DFT results

The N self-interstitial in Sr2VN3 (space group C2/c, #15) was studied in r2SCAN with HSE06 band edges (remark: further charges may be stable), where its zero phonon line (electron capture at charge +1) equals 1.63 eV, its relaxation energy (electron capture at charge +1) equals 0.55 eV, its mean phonon energy (electron capture at charge +1) equals 96 meV, its classical barrier to nonradiative capture (electron capture at charge +1) equals 0.53 eV, its emission peak if radiative (electron capture at charge +1) equals 1.08 eV and its emission width at 300 K (electron capture at charge +1) equals 0.55 eV. Within r2SCAN with HSE06 band edges, a K-on-Ba substitution in brownmillerite Ba2In2O5 (remark: further charges may be stable) is found to have a zero phonon line (electron capture at charge 0) of 1.89 eV, a relaxation energy (electron capture at charge 0) of 0.74 eV, a mean phonon energy (electron capture at charge 0) of 43 meV, a lower bound on the Huang Rhys factor (electron capture at charge 0) of 17.2, a classical barrier to nonradiative capture (electron capture at charge 0) of 0.45 eV and an emission peak if radiative (electron capture at charge 0) of 1.15 eV. An Al-on-Mg substitution in ringwoodite (Mg2SiO4) was studied in r2SCAN with HSE06 band edges (remark: further charges may be stable), where its zero phonon line (hole capture at charge 0) equals 6.48 eV, its relaxation energy (hole capture at charge 0) equals 2.80 eV, its mean phonon energy (hole capture at charge 0) equals 62 meV, its lower bound on the Huang Rhys factor (hole capture at charge 0) equals 44.9, its classical barrier to nonradiative capture (hole capture at charge 0) equals 1.21 eV and its emission peak if radiative (hole capture at charge 0) equals 3.68 eV. Within r2SCAN with HSE06 band edges, a Ge-on-As substitution in Ta4Co5As5 (space group I-4, #82) (on the 8g position, fractional coordinates 0.09, 0.21, 0.75) is found to have a zero phonon line (electron capture at charge 0) of 1.02 eV, a relaxation energy (electron capture at charge 0) of 0.32 eV, a mean phonon energy (electron capture at charge 0) of 29 meV, a lower bound on the Huang Rhys factor (electron capture at charge 0) of 11.1, a classical barrier to nonradiative capture (electron capture at charge 0) of 0.39 eV and an emission peak if radiative (electron capture at charge 0) of 0.70 eV. A K-on-Ba substitution in BaAl(BO3)F2 (space group P-62c, #190) was studied in r2SCAN with HSE06 band edges (remark: further charges may be stable), where its zero phonon line (electron capture at charge 0) equals 6.57 eV, its relaxation energy (electron capture at charge 0) equals 1.60 eV, its mean phonon energy (electron capture at charge 0) equals 91 meV, its lower bound on the Huang Rhys factor (electron capture at charge 0) equals 17.6, its classical barrier to nonradiative capture (electron capture at charge 0) equals 3.86 eV and its emission peak if radiative (electron capture at charge 0) equals 4.97 eV. Within r2SCAN with HSE06 band edges, interstitial O in Sr6TiO8 (space group Fm-3m) is found to have a zero phonon line (hole capture at charge -1) of 2.55 eV and a relaxation energy (hole capture at charge -1) of 2.45 eV. Within r2SCAN with HSE06 band edges, Sc vacancy in Sc2Se2S (space group C2/m) (site 2d at 0 0.5 0.5) (remark: further charges may be stable) is found to have a zero phonon line (electron capture at charge +1) of 0.97 eV and a classical barrier to nonradiative capture (electron capture at charge +1) of 0.00 eV. Within DD-RSH-CAM, a vacant S site in tetragonal AgGaS2 is found to have a zero phonon line (hole capture at charge -1) of 2.35 eV, a relaxation energy (hole capture at charge -1) of 0.37 eV, a mean phonon energy (hole capture at charge -1) of 28 meV, a lower bound on the Huang Rhys factor (hole capture at charge -1) of 13.5, a classical barrier to nonradiative capture (hole capture at charge -1) of 2.63 eV and an emission peak if radiative (hole capture at charge -1) of 1.98 eV. A vacant P site in RuP3 (space group P-1, #2) (crystallographic site 2i, (x, y, z) = (0.16, 0.78, 0.34)) was studied in r2SCAN with HSE06 band edges (remark: further charges may be stable), where its zero phonon line (hole capture at charge 0) equals 1.02 eV, its relaxation energy (hole capture at charge 0) equals 0.12 eV, its mean phonon energy (hole capture at charge 0) equals 39 meV, its lower bound on the Huang Rhys factor (hole capture at charge 0) equals 3.2, its classical barrier to nonradiative capture (hole capture at charge 0) equals 1.63 eV and its emission peak if radiative (hole capture at charge 0) equals 0.90 eV. Within r2SCAN with HSE06 band edges, the O self-interstitial in cubic BaSnO3 (space group Pm-3m, #221) is found to have a zero phonon line (electron capture at charge +1) of 1.79 eV, a relaxation energy (electron capture at charge +1) of 0.81 eV, a mean phonon energy (electron capture at charge +1) of 98 meV, a lower bound on the Huang Rhys factor (electron capture at charge +1) of 8.3, a classical barrier to nonradiative capture (electron capture at charge +1) of 0.30 eV and an emission peak if radiative (electron capture at charge +1) of 0.98 eV. Within r2SCAN with HSE06 band edges, a Li-on-Sr substitution in Aurivillius-phase SrBi2Ta2O9 (space group Cmc21, #36) is found to have a zero phonon line (electron capture at charge 0) of 2.92 eV, a relaxation energy (electron capture at charge 0) of 1.26 eV, a mean phonon energy (electron capture at charge 0) of 52 meV, a lower bound on the Huang Rhys factor (electron capture at charge 0) of 24.0, a classical barrier to nonradiative capture (electron capture at charge 0) of 0.54 eV and an emission peak if radiative (electron capture at charge 0) of 1.66 eV. Within r2SCAN with HSE06 band edges, F on O's site in SrAl2GeO6 (space group C2/c) (site 8f at 0.18 0.02 0.08) (remark: further charges may be stable) is found to have a zero phonon line (hole capture at charge 0) of 4.29 eV, a relaxation energy (hole capture at charge 0) of 2.21 eV, a mean phonon energy (hole capture at charge 0) of 57 meV, a lower bound on the Huang Rhys factor (hole capture at charge 0) of 38.8, a classical barrier to nonradiative capture (hole capture at charge 0) of 0.49 eV and an emission peak if radiative (hole capture at charge 0) of 2.07 eV. Within r2SCAN with HSE06 band edges, a Cl-on-S substitution in RbBS3 (space group P21/c, #14) (4e Wyckoff site, (x, y, z) = (0.06, 0.7, 0.87)) (remark: further charges may be stable) is found to have a zero phonon line (electron capture at charge +1) of 1.92 eV and a classical barrier to nonradiative capture (electron capture at charge +1) of 0.07 eV. Within r2SCAN with HSE06 band edges, N on O's site in Ca3ZrSi2O9 (space group P21/c) (site 4e at 0.38 0.61 0.73) is found to have a zero phonon line (electron capture at charge 0) of 4.13 eV, a relaxation energy (electron capture at charge 0) of 1.37 eV, a mean phonon energy (electron capture at charge 0) of 80 meV, a lower bound on the Huang Rhys factor (electron capture at charge 0) of 17.1 and an emission peak if radiative (electron capture at charge 0) of 2.76 eV. Within r2SCAN with HSE06 band edges, a F-on-O substitution in Li8PbO6 (space group R-3, #148) is found to have a zero phonon line (hole capture at charge 0) of 3.21 eV and a mean phonon energy (hole capture at charge 0) of 63 meV. Within r2SCAN with HSE06 band edges, a Zr-on-Sc substitution in YScO3 (space group P63cm, #185) is found to have a zero phonon line (hole capture at charge 0) of 4.04 eV, a relaxation energy (hole capture at charge 0) of 1.13 eV, a mean phonon energy (hole capture at charge 0) of 60 meV, a lower bound on the Huang Rhys factor (hole capture at charge 0) of 18.8, a classical barrier to nonradiative capture (hole capture at charge 0) of 1.89 eV and an emission peak if radiative (hole capture at charge 0) of 2.92 eV. Within r2SCAN with HSE06 band edges, a B-on-Sn substitution in SrCaSn (space group Pnma, #62) is found to have a zero phonon line (hole capture at charge -1) of 0.45 eV, a relaxation energy (hole capture at charge -1) of 0.16 eV, a mean phonon energy (hole capture at charge -1) of 18 meV, a lower bound on the Huang Rhys factor (hole capture at charge -1) of 9.0, a classical barrier to nonradiative capture (hole capture at charge -1) of 0.13 eV and an emission peak if radiative (hole capture at charge -1) of 0.29 eV. A vacant As site in α-Mg3As2 (Wyck. 8a, frac. coords. 0 0 0) was studied in r2SCAN with HSE06 band edges, where its zero phonon line (electron capture at charge +2) equals 1.49 eV, its relaxation energy (electron capture at charge +2) equals 0.48 eV, its mean phonon energy (electron capture at charge +2) equals 23 meV, its lower bound on the Huang Rhys factor (electron capture at charge +2) equals 20.7, its classical barrier to nonradiative capture (electron capture at charge +2) equals 0.54 eV and its emission peak if radiative (electron capture at charge +2) equals 1.02 eV. A W-on-Zr substitution in ZrO2 (space group P42/nmc, #137) was studied in DFT-HSE06, where its zero phonon line (hole capture at charge +1) equals 3.30 eV, its relaxation energy (hole capture at charge +1) equals 1.17 eV, its mean phonon energy (hole capture at charge +1) equals 77 meV, its lower bound on the Huang Rhys factor (hole capture at charge +1) equals 15.2, its classical barrier to nonradiative capture (hole capture at charge +1) equals 0.97 eV and its emission peak if radiative (hole capture at charge +1) equals 2.13 eV. A N-on-O substitution in BiB3O6 (space group Pca21, #29) (Wyck. 4a, frac. coords. 0.02 0.87 0.73) was studied in r2SCAN with HSE06 band edges, where its zero phonon line (electron capture at charge 0) equals 3.36 eV, its relaxation energy (electron capture at charge 0) equals 1.30 eV, its mean phonon energy (electron capture at charge 0) equals 109 meV, its classical barrier to nonradiative capture (electron capture at charge 0) equals 0.82 eV, its emission peak if radiative (electron capture at charge 0) equals 2.07 eV and its emission width at 300 K (electron capture at charge 0) equals 0.90 eV. A Ti-on-La antisite in orthorhombic La2TiO5 (4c lattice site at (0.1, 0.25, 0.22) in reduced coordinates) was studied in r2SCAN with HSE06 band edges, where its zero phonon line (hole capture at charge 0) equals 3.72 eV, its relaxation energy (hole capture at charge 0) equals 1.07 eV, its mean phonon energy (hole capture at charge 0) equals 71 meV, its lower bound on the Huang Rhys factor (hole capture at charge 0) equals 15.0, its classical barrier to nonradiative capture (hole capture at charge 0) equals 1.65 eV and its emission peak if radiative (hole capture at charge 0) equals 2.65 eV. A vacant O site in TiGe2O6 (space group C2/c, #15) (8f (0.14, 0.23, 0.24)) was studied in r2SCAN with HSE06 band edges, where its zero phonon line (hole capture at charge -1) equals 4.24 eV, its relaxation energy (hole capture at charge -1) equals 0.73 eV, its mean phonon energy (hole capture at charge -1) equals 83 meV, its lower bound on the Huang Rhys factor (hole capture at charge -1) equals 8.7, its classical barrier to nonradiative capture (hole capture at charge -1) equals 4.26 eV and its emission peak if radiative (hole capture at charge -1) equals 3.52 eV. A vacant H site in C12H18Al2Cl6S2 (space group C2/c, #15) (8f (0.05, 0.51, 0.22)) was studied in r2SCAN+rVV10 with HSE06 band edges, where its zero phonon line (hole capture at charge -1) equals 4.36 eV, its relaxation energy (hole capture at charge -1) equals 0.65 eV, its mean phonon energy (hole capture at charge -1) equals 109 meV, its classical barrier to nonradiative capture (hole capture at charge -1) equals 5.26 eV, its emission peak if radiative (hole capture at charge -1) equals 3.71 eV and its emission width at 300 K (hole capture at charge -1) equals 0.64 eV. Within r2SCAN with HSE06 band edges, the Si self-interstitial in BaSi4O9 (space group P321, #150) is found to have a zero phonon line (hole capture at charge +3) of 3.84 eV, a relaxation energy (hole capture at charge +3) of 2.57 eV, a mean phonon energy (hole capture at charge +3) of 62 meV, a lower bound on the Huang Rhys factor (hole capture at charge +3) of 41.7 and an emission peak if radiative (hole capture at charge +3) of 1.27 eV.